Calculated properties

crystal & space group & method & vibrational entropy (50 K) [J/(mol K)] & vibrational entropy (100 K) [J/(mol K)] & vibrational entropy (200 K) [J/(mol K)] & vibrational entropy (298 K) [J/(mol K)] & vibrational entropy (600 K) [J/(mol K)] & vibrational entropy (1000 K) [J/(mol K)] \\
\hline
Cu2MnIn & Fm-3m & r²SCAN & 20.0 & 57.6 & 114.8 & 152.4 & 220.4 & 271.2 \\
Zn3As2O6 & P21/c & r²SCAN & 28 & 81 & 178 & 256 & 422 & 556 \\
Ba$_7$Al(BO$_3$)$_6$ & R$\bar{3}$ & r²SCAN & 83 & 234 & 499 & 704 & 1146 & 1520 \\
C$_{12}$H$_{12}$N$_2$O$_6$ & P$\bar{1}$ & r2SCAN+rVV10 & 45 & 118 & 240 & 342 & 618 & 906 \\
chalcopyrite BeSnN$_2$ & - & r²SCAN & 2.8 & 11.6 & 32.8 & 54.8 & 109.2 & 156.8 \\
1T-SnSeS & - & r2SCAN+rVV10 & 12.3 & 35.1 & 74.1 & 101.1 & 151.5 & 189.3 \\
LaBiAl$_2$O$_6$ & Imm2 & r²SCAN & 15 & 50 & 125 & 192 & 341 & 462 \\
CuC4N2H4Cl2 & C2/m & r2SCAN+rVV10 & 20 & 58 & 129 & 185 & 316 & 442 \\
CaLa$_2$F$_8$ & C2/m & r²SCAN & 21 & 78 & 197 & 288 & 469 & 606 \\
inverse Heusler Fe$_2$NiSi & - & r²SCAN & 3.2 & 20.4 & 62.4 & 96.0 & 161.2 & 211.2 \\
In$_2$SnO$_5$ & Pnma & r²SCAN & 13.6 & 48.0 & 116.8 & 174.4 & 295.2 & 392.8 \\
CaC2S2O6F6 & R-3 & r2SCAN+rVV10 & 75 & 153 & 275 & 372 & 593 & 785 \\
GdZnSn2 & P4/nmm & r²SCAN & 32.4 & 79.2 & 141.2 & 179.6 & 248.4 & 299.2 \\
MnAl$_2$Se$_3$S & P1 & r²SCAN & 25.9 & 74.2 & 156.8 & 216.3 & 331.1 & 418.6 \\
NaMnSb & P4/nmm & r²SCAN & 14.4 & 43.8 & 87.6 & 115.8 & 167.1 & 205.2 \\
InMo3Te3 & P63/m & r2SCAN+rVV10 & 51.1 & 118.3 & 217.0 & 282.1 & 400.4 & 489.3 \\
K$_2$Li$_3$FeO$_4$ & P2$_1$/c & r2SCAN+U & 12 & 50 & 133 & 205 & 357 & 479 \\
MgAl$_2$Si$_2$ & P$\bar{3}$m1 & r²SCAN & 7.5 & 32.0 & 85.0 & 126.0 & 207.5 & 269.5 \\
HfMn6Ge6 & P6/mmm & r²SCAN & 23 & 104 & 263 & 377 & 594 & 758 \\
HfRuIrGa & F-43m & r²SCAN & 9.2 & 40.8 & 95.2 & 132.0 & 200.0 & 250.4 \\
niobium pyrophosphate (NbP2O7) & P2$_1$ & r²SCAN & 12 & 41 & 103 & 159 & 289 & 404 \\
CuIrSiS4 & Imma & r²SCAN & 9.1 & 37.8 & 105.0 & 160.3 & 271.6 & 359.1 \\
SrTiGeO$_5$ & P2$_1$/c & r²SCAN & 9.6 & 36.8 & 99.2 & 152.8 & 271.2 & 368.0 \\
SrAg2SiSe4 & I222 & r2SCAN+rVV10 & 65.6 & 148.0 & 260.0 & 332.8 & 468.0 & 568.8 \\